Simulation summary

Task: estimate the DFT (r2SCAN) result for Ge$_2$Ni$_3$Pt [P$\bar{6}$m2].
Answer: cell volume V 76.80 Å³ and number of formula units Z 1

Task: estimate the DFT (LDA) result for ClHNa$_2$O [P2$_1$/m].
Answer: cell volume V (Z = 2) 139.1 Å³

Task: estimate the PET-OMat-S (machine-learned potential) result for GeGa2Te4 [I-4m2].
Answer: cell volume V 399.5 Å³ and number of atoms in the cell 14

Q: What does DFT (r2SCAN) give for AlCSc$_2$ MAX phase?
A: The unit cell volume is 140.9 Å³ and the number of atoms in the cell is 8.

Q: What does DFT (PBE) give for F$_3$FeLi [P$\bar{1}$]?
A: The volume of the unit cell (Z = 2) is 111.4 Å³ and the volume per atom is 11.14 Å³.

Q: What does hybrid DFT (HSE06) give for LuCu6Se8 [Fm-3m]?
A: The unit-cell volume (Z = 4) is 1582 Å³.

Q: What does HSE06+D3(BJ) give for BrC$_3$Cl$_3$N$_2$S$_3$ [P2$_1$/m]?
A: The cell volume V (24 atoms) is 511.8 Å³.

Q: What does hybrid DFT (HSE06) give for Mg3ZnO4 [P-6m2]?
A: The volume of the unit cell is 88.82 Å³ and the number of formula units Z is 1.